First-principles data

## BiIrSe in P213, at 600 K
DFT (r2SCAN) results
lattice thermal conductivity κL: 5.7 W/mK
lattice thermal conductivity κl in the absence of isotopic disorder: 5.7 W/mK
κL at 100 nm grain size: 3.4 W/mK
thermal diffusivity α (lattice only): 3.0 mm²/s
CV per unit volume: 1.92 MJ/(m³ K)
anharmonic phonon linewidth as a percentage of phonon frequency (weighted by heat capacity): 0.80

## tetragonal PbZrO4 in I41md, #109, 600 K
DFT (r2SCAN) results
lattice contribution to the thermal conductivity parallel to a: 4.7 W/mK
b-axis lattice thermal conductivity: 4.7 W/mK
lattice thermal conductivity along the c axis: 5.3 W/mK

## orthorhombic HoAsS in Pnma, #62, 300 K
DFT (r2SCAN) results
remark: metallic, and in good metals electrons carry most of the heat; the lattice part leaves out scattering by electrons, so may be too high
lattice contribution to the thermal conductivity parallel to a: 4.2 W/mK
b-axis lattice thermal conductivity: 12 W/mK
lattice thermal conductivity along the c axis: 11 W/mK

## monoclinic BaIn2P2 in P21/m, #11, 300 K
r2SCAN+rVV10 results
lattice contribution to the thermal conductivity parallel to a: 2.7 W/mK
b-axis lattice thermal conductivity: 4.8 W/mK
lattice thermal conductivity along the c axis: 1.8 W/mK

## monoclinic AlVO4 in C2/m, #12, 300 K
DFT (r2SCAN) results
lattice contribution to the thermal conductivity parallel to a: 14 W/mK
b-axis lattice thermal conductivity: 20 W/mK
lattice thermal conductivity along the c axis: 11 W/mK

## TbTaO4 in P2/c, at 600 K
DFT (r2SCAN) results
lattice contribution to the thermal conductivity parallel to a: 4.2 W/mK
b-axis lattice thermal conductivity: 2.9 W/mK
lattice thermal conductivity along the c axis: 4.2 W/mK

## tetragonal AgIn5Se8 in P-42m, #111, 300 K
r2SCAN+rVV10 results
lattice contribution to the thermal conductivity parallel to a: 2.4 W/mK
b-axis lattice thermal conductivity: 2.4 W/mK
lattice thermal conductivity along the c axis: 0.91 W/mK

## orthorhombic ErMn2O5 in Pbam, #55, 300 K
r2SCAN+U results
lattice thermal conductivity κL: 8.9 W/mK
lattice thermal conductivity κl in the absence of isotopic disorder: 9.0 W/mK
κL at 100 nm grain size: 5.0 W/mK
thermal diffusivity α (lattice only): 3.2 mm²/s
CV per unit volume: 2.84 MJ/(m³ K)
anharmonic phonon linewidth as a percentage of phonon frequency (weighted by heat capacity): 1.2

## monoclinic CaY2Si2S8 in Cc, #9, 300 K
DFT (r2SCAN) results
lattice contribution to the thermal conductivity parallel to a: 0.54 W/mK
b-axis lattice thermal conductivity: 0.54 W/mK
lattice thermal conductivity along the c axis: 0.70 W/mK

## NaYSiO4 in Pnma, at 300 K
DFT (r2SCAN) results
lattice contribution to the thermal conductivity parallel to a: 4.5 W/mK
b-axis lattice thermal conductivity: 6.4 W/mK
lattice thermal conductivity along the c axis: 5.5 W/mK

## trigonal Ba3Rh2HfO9 in P-3m1, #164, 300 K
DFT (r2SCAN) results
remark: metallic, and in good metals electrons carry most of the heat; the lattice part leaves out scattering by electrons, so may be too high
lattice contribution to the thermal conductivity parallel to a: 4.3 W/mK
b-axis lattice thermal conductivity: 4.3 W/mK
lattice thermal conductivity along the c axis: 4.2 W/mK

## rhombohedral MgCdO2 in R-3m, #166, 300 K
DFT (r2SCAN) results
lattice thermal conductivity κL: 8.7 W/mK
lattice thermal conductivity κl in the absence of isotopic disorder: 9.0 W/mK
κL at 100 nm grain size: 6.3 W/mK
thermal diffusivity α (lattice only): 2.8 mm²/s
CV per unit volume: 3.07 MJ/(m³ K)
anharmonic phonon linewidth as a percentage of phonon frequency (weighted by heat capacity): 2.5

## triclinic Hf7ZrO16 in P1, #1, 600 K
DFT (r2SCAN) results
lattice contribution to the thermal conductivity parallel to a: 4.8 W/mK
b-axis lattice thermal conductivity: 4.8 W/mK
lattice thermal conductivity along the c axis: 4.3 W/mK

## monoclinic Rb2CeSc2S6 in C2/m, #12, 300 K
r2SCAN+rVV10 results
lattice contribution to the thermal conductivity parallel to a: 2.5 W/mK
b-axis lattice thermal conductivity: 2.3 W/mK
lattice thermal conductivity along the c axis: 1.6 W/mK

## rhombohedral FeRhF6 in R-3, #148, 600 K
r2SCAN+U results
lattice thermal conductivity κL: 6.3 W/mK
lattice thermal conductivity κl in the absence of isotopic disorder: 6.3 W/mK
κL at 100 nm grain size: 5.1 W/mK
thermal diffusivity α (lattice only): 2.0 mm²/s
CV per unit volume: 3.23 MJ/(m³ K)
anharmonic phonon linewidth as a percentage of phonon frequency (weighted by heat capacity): 4.3

## MgHgO2 in C2/c, at 300 K
DFT (r2SCAN) results
lattice thermal conductivity κL: 12 W/mK
lattice thermal conductivity κl in the absence of isotopic disorder: 12 W/mK
κL at 100 nm grain size: 8.5 W/mK
thermal diffusivity α (lattice only): 4.8 mm²/s
CV per unit volume: 2.58 MJ/(m³ K)
anharmonic phonon linewidth as a percentage of phonon frequency (weighted by heat capacity): 2.3